VMn4Co10Ge5 (R-3m) | r2SCAN | volume of the conventional unit cell (hexagonal axes, Z = 3) 694.2 Å³
monoclinic RbNaCuP (P2_1/m) | r2SCAN | conventional cell volume 208.3 Å³ | number of formula units Z 2
orthorhombic K2PtS2 (Immm) | PBEsol | volume of the unit cell 236.1 Å³ | number of formula units Z 2
orthorhombic AgAuS (Ima2) | r²SCAN+D3(BJ) | unit cell volume (24 atoms) 533.1 Å³
Cd2SSe (R-3m) | PBEsol | cell volume V (hexagonal axes) 250.5 Å³ | number of formula units Z 3
Ba4HfTi3O12 (R3m) | r²SCANh | volume of the conventional unit cell (hexagonal axes, 60 atoms) 799.2 Å³ | volume per atom 13.32 Å³
Bi2SSe2 (C2/m) | LDA | volume of the conventional unit cell (20 atoms) 538.4 Å³
tetragonal PtTi4Al5 (P4/m) | r2SCAN | unit cell volume 157.5 Å³ | number of atoms in the cell 10 | volume per atom 15.75 Å³
cubic perovskite CaVO3 | PBE | volume of the conventional unit cell (5 atoms) 55.04 Å³ | volume per atom 11.01 Å³
orthorhombic ZnSiO3 (Pnma) | r2SCAN | cell volume 165.1 Å³ | number of atoms in the cell 20
triclinic Ba3SrC6 (P-1) | r²SCAN+rVV10 | unit cell volume 389.6 Å³ | number of formula units Z 2
trigonal TlGeRuO6 (P312) | r2SCAN | unit-cell volume 104.8 Å³ | number of atoms in the cell 9 | volume per atom 11.64 Å³
tetragonal VNbO4 (P-4m2) | PBE | unit-cell volume 61.57 Å³ | number of atoms in the cell 6 | volume per atom 10.26 Å³
trigonal Nb3MoN2 (P3m1) | HSE06 | unit cell volume 78.73 Å³ | number of formula units Z 1
tetragonal LuAu2 (I4/mmm) | HSE06 | conventional cell volume 120.2 Å³ | number of formula units Z 2 | volume per atom 20.04 Å³
monoclinic HfTaNbSi6 (P2) | r²SCAN+D3(BJ) | volume of the conventional unit cell (Z = 1) 132.3 Å³ | volume per atom 14.70 Å³
CdGaSbSe (R3m) | PET-OMat-S (machine-learned potential) | cell volume V (hexagonal axes) 360.5 Å³ | number of formula units Z 3
monoclinic Li2TlAsSe3S (Cm) | HSE06 | cell volume V 401.9 Å³ | number of formula units Z 2
cubic GdPd3 (Pm-3m) | MACE-MPA-0 (a learned potential that was trained on PBE), at its own relaxed structure and not DFT's | cell volume V (4 atoms) 72.56 Å³
tetragonal Au3GeBi2 (I4/mmm) | r2SCAN | cell volume V (12 atoms) 282.6 Å³ | volume per atom 23.55 Å³
cubic Laves phase LaMg2 | r2SCAN | volume of the unit cell 676.6 Å³ | number of formula units Z 8
monoclinic InScO3 (C2/m) | MACE-MPA-0 (machine-learned potential) | volume of the unit cell 260.7 Å³ | number of atoms in the cell 20
tetragonal Ta2Se (P4/nmm) | r²SCAN+rVV10 | volume of the conventional unit cell 113.2 Å³ | number of atoms in the cell 6 | volume per atom 18.87 Å³
tetragonal Na2ZnGe2Se6 (I4/mcm) | HSE06+D3 | volume of the conventional unit cell 1064 Å³ | number of formula units Z 4 | volume per atom 24.19 Å³